Calculated properties

Task: estimate the DFT (LDA) result for CrCu3As2 (space group P-4m2, tetragonal) (remark: doubtful).
Answer: volume of the unit cell 79.14 Å³ and number of formula units Z 1

Task: estimate the DFT-r2SCAN result for YbPdGe (space group Imm2, orthorhombic).
Answer: cell volume V (36 atoms) 693.0 Å³

Q: What does DFT-HSE06 give for TaRu5 (space group P-62m, hexagonal)?
A: The unit cell volume (6 atoms) is 83.77 Å³.

Q: What does PET-OMAD-S (machine-learned potential) give for TaSiAs (space group P4/nmm, tetragonal)?
A: The unit cell volume (Z = 2) is 95.05 Å³.